Computed values

Calculations on Os4EuB4 [P42/n] with r2SCAN yield a plasma frequency ω_p of 1.93 eV, a r.m.s. Fermi speed of 1.68 ×10⁵ m/s, a bulk resistivity × electron mean free path of 24.3 ×10⁻¹⁶ Ω m², a smallest principal plasma frequency of 1.92 eV, a maximum Drude plasma frequency of 1.93 eV and a ρλ product along the best axis of 23.9 ×10⁻¹⁶ Ω m². Calculations on a neutral vacant Cu site in alpha-InCuSe2 (Cu-rich regime) with r2SCAN yield an unrelaxed formation energy E_f of 0.56 eV and a change in total magnetic moment of 0.0 μB. With r2SCAN, we obtain for GaMn12Y2Ge11 [P6mm] a formation energy per atom of -0.3 eV per atom. With HSE06, we obtain for MnCo2Pt9 [P4/mmm] a V/N of 15 Å^3/atom. With r2SCAN+SOC, we obtain for Zr2SrBa2O7 [I4/mmm] a valence-band spin splitting Δ_v of 0.00 meV, a k-linear spin-splitting coefficient of the valence band of 0.00 eV Å, a conduction band spin-splitting energy of 0.00 meV and a CB spin-splitting coefficient α of 0.00 eV Å. Calculations on α-VTeO4 [P21/c] with r2SCAN+U+rVV10 with the gap of HSE06, with independent particles yield a film extinction coefficient at 365 nm of 0.01 and a refractive index n of the film at 365 nm of 2.37. Calculations on Mn4SrO8 [R-3m] with r2SCAN+U yield a net magnetization of 0.28 T and a Fermi-level spin polarization of 17 %. Calculations on BaSrHfZrO6 [P21] with r2SCAN yield a vibrational free energy at 50 K of 53 meV atom⁻¹, a vibrational free energy at 100 K of 51 meV atom⁻¹, a vibrational free energy at 200 K of 38 meV atom⁻¹, a vibrational free energy at 298 K of 16 meV atom⁻¹, a vibrational free energy at 600 K of -89 meV atom⁻¹ and a vibrational free energy at 1000 K of -285 meV atom⁻¹.